With PBE, we obtain for Co8GeP5 (Cmcm) a magnetic moment of 0.06 μB/formula unit.

With r2SCAN+U, we obtain for KCoIO6 (C2/c) (remark: the magnetic order is undecided) a magnetic moment of 1.00 μB/formula unit.

Calculations on Ba6BiAl(BO3)6 (R-3) with r2SCAN+rVV10 yield a magnetic moment of 0.00 μB/formula unit.

With r2SCAN+rVV10, we obtain for Ag3InGeO5 (P-1) a magnetic moment of 0.00 μB/formula unit.

Calculations on K2NaAs (P63/mmc) with r2SCAN+rVV10 yield a magnetic moment of 0.00 μB/formula unit.

With r2SCAN+rVV10, we obtain for VCo3Ga2 (Cmmm) (remark: another spin order may be lower) a magnetic moment of 2.12 μB/formula unit.

With r2SCAN, we obtain for SrPtGa3 (Cmcm) a magnetic moment of 0.00 μB/formula unit.

Calculations on MnCuIn4 (I422) with PBE (remark: not the ground state) yield a magnetic moment of 2.49 μB/formula unit.

Calculations on ZnNiO2 (C2/m) with PBEsol (remark: not the ground state) yield a magnetic moment of 0.00 μB/formula unit.

Calculations on TiAuAg (I4mm) with PBEsol yield a magnetic moment of 0.38 μB/formula unit.

With HSE06, we obtain for Ni2Co3 (I4/mmm) (remark: another spin order may be lower) a magnetic moment of 7.13 μB/formula unit.

With r2SCAN+rVV10, we obtain for Cs2CuAuS2 (C2/m) a magnetic moment of 0.00 μB/formula unit.

With r2SCAN+D4, we obtain for WSCl4 (P-1) a magnetic moment of 0.00 μB/formula unit.

Calculations on Pt5Ni (Cmmm) with r2SCAN yield a magnetic moment of 2.22 μB/formula unit.

With r2SCAN+rVV10, we obtain for NpHI6 (C2/m) a magnetic moment of 0.00 μB/formula unit.

Calculations on Eu5Si3O12F (P-1) with r2SCAN yield a magnetic moment of 32.00 μB/formula unit.